DFT results

Q: What does PBEsol+D3(BJ) give for Ge-I?
A: The unit cell volume (8 atoms) is 177.6 Å³.

Task: estimate the GGA-PBE result for hexagonal close-packed Mg.
Answer: cell volume V (2 atoms) 45.76 Å³

Task: estimate the HSE result for the scandium palladium silicide ScPd2Si2 (I4/mmm).
Answer: unit cell volume 159.4 Å³ and number of formula units Z 2

Task: estimate the MS2 result for ordered Sc0.25Al0.75N (P3m1).
Answer: unit cell volume 90.92 Å³ and number of atoms in the cell 8

Task: estimate the r²SCAN result for the calcium lanthanum germanide CaLaGe3 (Cmcm).
Answer: volume of the conventional unit cell (20 atoms) 488.2 Å³

Task: estimate the r²SCAN result for the scandium lead nitride Sc3Pb2N2 (R-3m).
Answer: unit cell volume (hexagonal axes, 21 atoms) 392.3 Å³ and volume per atom 18.68 Å³

Q: What does RPBE give for Pb2ZrHfO6 (P4mm)?
A: The volume of the conventional unit cell is 151.3 Å³ and the number of formula units Z is 1.

Q: What does GGA-PBEsol give for YPd2Al3 intermetallic (P6/mmm)?
A: The cell volume is 103.1 Å³, the number of formula units Z is 1 and the volume per atom is 17.19 Å³.